{"formula": "BaPd2Ag4", "sg": "I4/mmm", "case": "neutral Pd vacancy, 28-atom cell", "xc": "r²SCAN", "mean outward NN displacement Δr around the defect [Å]": 0.053, "maximum atomic displacement in the host lattice [Å]": 0.098}
{"formula": "Cu2In2SeS3", "sg": "C2", "case": "Se vacancy, in the growth that favours it most", "xc": "r²SCAN with HSE06 band edges", "remark": "further charges may be stable", "formation energy at the VBM for charge state 0 [eV]": 1.06}
{"formula": "Ni7P3", "sg": "R-3", "xc": "r²SCAN", "resistivity–mean free path product along the worst axis [×10⁻¹⁶ Ω m²]": 20.6}
{"formula": "triclinic C12H13NO8", "sg": "P-1", "xc": "r²SCAN+rVV10", "mean C Bader volume [Å3]": 8.2, "mean H Bader volume [Å3]": 4.6, "mean O Bader volume [Å3]": 16.9, "mean N Bader volume [Å3]": 11.8}
{"formula": "trigonal TlMnFeCl6", "sg": "P312", "xc": "r²SCAN+U+rVV10", "electron effective mass mn* (density of states) [m_e]": 21, "effective density of states in the conduction band at 300 K [cm⁻³]": 2.4e+21, "ΔE to next CB (same spin) [eV]": 0.01, "effective mass (holes) [m_e]": 1.5, "valence-band density-of-states effective mass [m_e]": 2.0, "effective density of states in the valence band at 300 K [cm⁻³]": 7.3e+19}
{"formula": "ScRh/InGaP2(001) interface", "xc": "r²SCAN with HSE06 band edges", "remark": "this method failed its lab check", "electron barrier height [eV]": 0.58, "hole barrier height [eV]": 1.15}
{"formula": "tetragonal LuRh2PtB", "sg": "P4/mmm", "xc": "PBEsol", "average volume per atom [Å³ per atom]": 14.3}
{"formula": "In10SnS14", "sg": "Pm", "xc": "r²SCAN shifted to the HSE06 gap", "refractive index in the long-wavelength limit": 2.76, "optical dielectric constant": 7.63, "index of refraction n for 589 nm light": 3.12, "birefringence Δn at long wavelengths": 0.068, "589 nm birefringence": 0.141, "photon energy hν at the 1 per micron onset of direct absorption [eV]": 1.88}
{"formula": "tetragonal Bi2Cu2InO4S2", "sg": "I4/mmm", "xc": "r²SCAN+rVV10", "electric field gradient (EFG) Vzz at bismuth nuclei [×10²¹ V/m²]": -29.0, "EFG asymmetry (Bi)": 0.00, "absolute value of eQV_zz/h at the bismuth nucleus [MHz]": 296, "highest NQR transition frequency for Bi [MHz]": 49.3, "electric field gradient (EFG) Vzz at copper nuclei [×10²¹ V/m²]": 3.13, "EFG asymmetry (Cu)": 0.00}
{"formula": "La2MnAgAs2O2", "sg": "P-4m2", "xc": "r²SCAN", "magnetic moment per atom [μ_B/atom]": 0.50}
{"formula": "tetragonal gadolinium oxychloride", "sg": "P4/nmm", "xc": "r²SCAN", "AFM ordering temperature (TN) [K]": 7.0, "T_ord (mean field) [K]": 13, "Curie-Weiss temperature θCW [K]": -21, "width of the magnon spectrum [meV]": 0.99, "fastest spin-wave speed [km/s]": 0.27}
{"formula": "monoclinic Cs4MgCdPb2", "sg": "C2/m", "xc": "r²SCAN", "effective mass of electrons [m_e]": 0.50}
{"formula": "orthorhombic CdAmTiSbO7", "sg": "Imma", "xc": "r²SCAN", "effective density of states in the valence band at 300 K [cm⁻³]": 3e+20, "E(VB) − E(VB−1) in the spin channel of the valence-band maximum [eV]": 0.12, "depth of the opposite-spin valence-band top below the VBM [eV]": 2.59}
{"formula": "Zr2IrPdCu2Al2", "sg": "P-4m2", "xc": "r²SCAN", "average volume per atom [Å³ per atom]": 15.7}
{"formula": "amorphous Fe53Ni31B16", "xc": "r²SCAN", "remark": "a learned potential made the glass", "ρ [g/cm³]": 7.798, "mean coordination number ⟨r⟩": 12.22, "mean bond length [Å]": 2.462, "formation energy E_f [eV atom⁻¹]": 0.009}
{"formula": "monoclinic Ag2CdSiTeS3", "sg": "Cm", "xc": "r²SCAN", "electric field gradient (EFG) Vzz at tellurium nuclei [×10²¹ V/m²]": 38.6, "EFG asymmetry (Te)": 0.76}